- InAl2N3 (Cm): PET-OMAD-S+D3(BJ) (machine-learned potential) unit-cell volume 282.1 Å³, number of atoms in the cell 24
- IrIn5 (I4/mcm): r²SCAN cell volume 546.0 Å³, number of formula units Z 4